First-principles data

1. Pd8Cu2Sb (C2/m): r²SCAN energy above hull (E<sub>hull</sub>) 15 meV atom⁻¹, E<sub>coh</sub> 4.13 eV atom⁻¹, density of states at the Fermi level 0.49 per eV per atom, band-structure Sommerfeld coefficient γ<sub>band</sub> 12.8 mJ/(mol K²), ρ 11.23 g/cm^3, formation energy E<sub>f</sub> calculated with spin–orbit coupling (SOC) -0.201 eV atom⁻¹
2. Mo<sub>3</sub>Nb<sub>2</sub>Ti (Cmmm, orthorhombic), +1.5% biaxial strain in the (010) plane, other dimensions held: PBEsol+DMFT Sommerfeld coefficient γ 18.600 mJ/(mol K²)
3. Ga<sub>2</sub>AuRhLa (P4/nmm, tetragonal): r²SCAN energy above hull (E<sub>hull</sub>) 45 meV atom⁻¹, E<sub>coh</sub> 4.48 eV atom⁻¹, density of states at the Fermi level 0.76 per eV per atom, band-structure Sommerfeld coefficient γ<sub>band</sub> 8.95 mJ/(mol K²), ρ 9.63 g/cm^3, formation energy E<sub>f</sub> calculated with spin–orbit coupling (SOC) -0.797 eV atom⁻¹
4. compound AuSn<sub>2</sub>: r²SCAN volume change vs. the unreacted elements 1.76 %, ΔH<sub>f</sub> -49.5 kJ/mol, formation energy relative to competing phases -12.3 kJ/mol
5. Sc<sub>2</sub>Ba<sub>2</sub>Se<sub>5</sub> (C2/c, monoclinic): PET-MAD, harmonic, at constant volume, on a structure that the potential relaxed and DFT didn't harmonic heat capacity at 298 K by a learned potential 215.1 J/(mol K)
6. CoAuIn<sub>2</sub>Sb<sub>2</sub> (R-3m, rhombohedral), (11-20) slab, 4.4 Å film: PBEsol+DMFT Sommerfeld coefficient γ 9.360 mJ/(mol K²)
7. MnNbSe4 (P2/m): r2SCAN+rVV10 energy above hull (E<sub>hull</sub>) 58 meV atom⁻¹, E<sub>coh</sub> 4.30 eV atom⁻¹, density of states at the Fermi level 0.35 per eV per atom, band-structure Sommerfeld coefficient γ<sub>band</sub> 4.98 mJ/(mol K²), ρ 5.74 g/cm^3
8. InTl<sub>4</sub>Y<sub>5</sub> (P4/mmm, tetragonal): r²SCAN energy above hull (E<sub>hull</sub>) 30 meV atom⁻¹, E<sub>coh</sub> 3.62 eV atom⁻¹, density of states at the Fermi level 0.62 per eV per atom, band-structure Sommerfeld coefficient γ<sub>band</sub> 14.7 mJ/(mol K²), ρ 8.48 g/cm^3, formation energy E<sub>f</sub> calculated with spin–orbit coupling (SOC) -0.536 eV atom⁻¹
9. AgCoCa<sub>2</sub>N (P4/mmm, tetragonal): r²SCAN energy above hull (E<sub>hull</sub>) 57 meV atom⁻¹, E<sub>coh</sub> 3.82 eV atom⁻¹, density of states at the Fermi level 0.41 per eV per atom, band-structure Sommerfeld coefficient γ<sub>band</sub> 4.85 mJ/(mol K²), ρ 4.76 g/cm^3
10. Co<sub>5</sub>CaAs<sub>3</sub> (Cmcm, orthorhombic): r²SCAN energy above hull (E<sub>hull</sub>) 69 meV atom⁻¹, E<sub>coh</sub> 4.12 eV atom⁻¹, density of states at the Fermi level 0.36 per eV per atom, band-structure Sommerfeld coefficient γ<sub>band</sub> 7.65 mJ/(mol K²), ρ 7.21 g/cm^3
11. LiBa2Mg2Ga5N8 (P2/m): r2SCAN, harmonic r2SCAN first phonon gap ω<sub>top</sub>/ω<sub>bottom</sub> (no gap = 1) 1, zero-point energy (ZPE) calculated with r2SCAN 65.1 meV atom⁻¹, r2SCAN vibrational entropy at 298 K 362 J/(mol K)
12. CuB2S4O16 (P-1): r²SCAN Cv (T = 50 K) 58 J/(mol K), Cv (T = 100 K) 129 J/(mol K), Cv (T = 200 K) 244 J/(mol K), Cv (T = 298 K) 329 J/(mol K), Cv (T = 600 K) 472 J/(mol K), Cv (T = 1000 K) 529 J/(mol K)
13. In<sub>3</sub>Au<sub>8</sub>Ge<sub>2</sub> (C2/m, monoclinic): r²SCAN energy above hull (E<sub>hull</sub>) 86 meV atom⁻¹, E<sub>coh</sub> 3.30 eV atom⁻¹, density of states at the Fermi level 0.28 per eV per atom, band-structure Sommerfeld coefficient γ<sub>band</sub> 8.7 mJ/(mol K²), ρ 12.83 g/cm^3, formation energy E<sub>f</sub> calculated with spin–orbit coupling (SOC) -0.045 eV atom⁻¹
14. La2Ta3Ge4 (P21/c): r²SCAN energy above hull (E<sub>hull</sub>) 70 meV atom⁻¹, E<sub>coh</sub> 5.83 eV atom⁻¹, density of states at the Fermi level 0.55 per eV per atom, band-structure Sommerfeld coefficient γ<sub>band</sub> 11.61 mJ/(mol K²), ρ 10.18 g/cm^3, formation energy E<sub>f</sub> calculated with spin–orbit coupling (SOC) -0.590 eV atom⁻¹
15. RhScCa<sub>2</sub>O<sub>6</sub> (P2<sub>1</sub>/c, monoclinic): r²SCAN energy above hull (E<sub>hull</sub>) 9 meV atom⁻¹, E<sub>coh</sub> 5.65 eV atom⁻¹, density of states at the Fermi level 0.35 per eV per atom, band-structure Sommerfeld coefficient γ<sub>band</sub> 8.3 mJ/(mol K²), ρ 4.57 g/cm^3
16. Al<sub>3</sub>Zn<sub>4</sub>AuBa<sub>2</sub> (P-4m2, tetragonal): r²SCAN energy above hull (E<sub>hull</sub>) 96 meV atom⁻¹, E<sub>coh</sub> 2.71 eV atom⁻¹, density of states at the Fermi level 0.42 per eV per atom, band-structure Sommerfeld coefficient γ<sub>band</sub> 9.9 mJ/(mol K²), ρ 5.99 g/cm^3, formation energy E<sub>f</sub> calculated with spin–orbit coupling (SOC) -0.299 eV atom⁻¹
17. AlRh<sub>2</sub>Mn<sub>2</sub>Ti<sub>2</sub>Ge (P-4m2, tetragonal): PBEsol+DMFT Sommerfeld coefficient γ 37.688 mJ/(mol K²)
18. Zn<sub>3</sub>CdSe<sub>4</sub> (P-43m, cubic): r²SCAN Cv (T = 50 K) 72.0 J/(mol K), Cv (T = 100 K) 137.6 J/(mol K), Cv (T = 200 K) 180.0 J/(mol K), Cv (T = 298 K) 190.4 J/(mol K), Cv (T = 600 K) 196.8 J/(mol K), Cv (T = 1000 K) 198.4 J/(mol K)
19. Ca5Al (Cmmm): r²SCAN energy above hull (E<sub>hull</sub>) 81 meV atom⁻¹, E<sub>coh</sub> 2.37 eV atom⁻¹, density of states at the Fermi level 0.75 per eV per atom, band-structure Sommerfeld coefficient γ<sub>band</sub> 10.62 mJ/(mol K²), ρ 1.79 g/cm^3
20. Al<sub>9</sub>Ni<sub>3</sub>Gd (R32, rhombohedral): r2SCAN+DMFT at 600 K with a fixed double counting magnetic-ion character at the poorer band edge in DMFT, set to 0 if gapless or if a wide band determines the gap 0.00 %, electronic heat capacity coefficient by DMFT 5.6 mJ/(mol K²)
21. PdPt4Au (P4/mmm): r²SCAN energy above hull (E<sub>hull</sub>) 56 meV atom⁻¹, E<sub>coh</sub> 5.02 eV atom⁻¹, density of states at the Fermi level 1.31 per eV per atom, band-structure Sommerfeld coefficient γ<sub>band</sub> 18.48 mJ/(mol K²), ρ 19.25 g/cm^3, formation energy E<sub>f</sub> calculated with spin–orbit coupling (SOC) 0.012 eV atom⁻¹
22. Ti2Mn3Fe (R-3m): r²SCAN E<sub>coh</sub> 4.06 eV atom⁻¹, density of states at the Fermi level 0.46 per eV per atom, band-structure Sommerfeld coefficient γ<sub>band</sub> 6.54 mJ/(mol K²), ρ 6.61 g/cm^3
23. Ta2Co2RuIrZn2 (P-4m2): r²SCAN energy above hull (E<sub>hull</sub>) 36 meV atom⁻¹, E<sub>coh</sub> 5.58 eV atom⁻¹, density of states at the Fermi level 0.28 per eV per atom, band-structure Sommerfeld coefficient γ<sub>band</sub> 5.20 mJ/(mol K²), ρ 13.5 g/cm^3, formation energy E<sub>f</sub> calculated with spin–orbit coupling (SOC) -0.371 eV atom⁻¹
24. Ga<sub>3</sub>Pd<sub>4</sub>Ge (R3, rhombohedral): r²SCAN energy above hull (E<sub>hull</sub>) 16 meV atom⁻¹, E<sub>coh</sub> 4.18 eV atom⁻¹, density of states at the Fermi level 0.20 per eV per atom, band-structure Sommerfeld coefficient γ<sub>band</sub> 3.76 mJ/(mol K²), ρ 9.85 g/cm^3
25. strontia (SrO) (P6<sub>3</sub>/mmc, hexagonal): PBEsol entropy at 298.15 K 54.12 J/(mol K) [experiment: SrO (Fm-3m): standard entropy 55.44 J/(mol K) (single crystal, 298.15 K)]
26. Ta2MoSe2Te4 (P3m1): PBEsol+DMFT Sommerfeld coefficient γ 20.610 mJ/(mol K²)
27. InCu<sub>2</sub>AgS<sub>4</sub> (I-42m, tetragonal), on the lattice of AgCu2GaS4: PBEsol+DMFT Sommerfeld coefficient γ 15.888 mJ/(mol K²)
28. Cu7Ag (Fm-3m): r²SCAN V(300 K) 12.43 Å3/atom, theoretical density at a temperature of 300 K 9.23 g/cm^3, static bulk modulus 151 GPa, bulk modulus at 0 K 148 GPa, bulk modulus at 300 K 141 GPa, heat capacity C<sub>p</sub> at 300 K 197.6 J/(mol K)
29. YNiC2 (Amm2): PET-OMAD-S (machine-learned potential) lowest q = 0 optical phonon frequency ν<sub>opt</sub> (minus sign if imaginary) 191.1 cm^-1, average linear CTE at 300 K 10.87 10⁻⁶/K, mode-averaged Grüneisen parameter at T = 300 K 1.924, C<sub>p</sub> at 300 K 77.08 J/(mol K), entropy at 298.15 K 80.24 J/(mol K)
30. Sn<sub>3</sub>Pt<sub>4</sub>MgCa<sub>2</sub> (P-4m2, tetragonal): r²SCAN energy above hull (E<sub>hull</sub>) 74 meV atom⁻¹, E<sub>coh</sub> 4.67 eV atom⁻¹, density of states at the Fermi level 0.51 per eV per atom, band-structure Sommerfeld coefficient γ<sub>band</sub> 12.0 mJ/(mol K²), ρ 9.45 g/cm^3, formation energy E<sub>f</sub> calculated with spin–orbit coupling (SOC) -0.800 eV atom⁻¹
31. RuZrCoO<sub>6</sub> (P-31c, trigonal): PET-OMat, harmonic, at constant volume, on a structure that the potential relaxed and DFT didn't harmonic heat capacity at 298 K by a learned potential 170.1 J/(mol K)
32. Ru<sub>2</sub>FeCr (Amm2, orthorhombic): r²SCAN energy above hull (E<sub>hull</sub>) 166 meV atom⁻¹, E<sub>coh</sub> 5.02 eV atom⁻¹, density of states at the Fermi level 0.94 per eV per atom, band-structure Sommerfeld coefficient γ<sub>band</sub> 8.84 mJ/(mol K²), ρ 9.95 g/cm^3